Calculated properties

Within PET-OMat-S (machine-learned potential), carbon diselenide (CSe₂) [P4₂/mnm, #136] (remark: doubtful: it includes the strain energy of another functional's geometry) is found to have an energy relative to the Pnma structure of 1.34 meV/atom.